DFT results

1. ScInN2 (P3m1), -4.5% uniaxial strain along [1-100], other dimensions held: r2SCANh calculated band gap 2.44 eV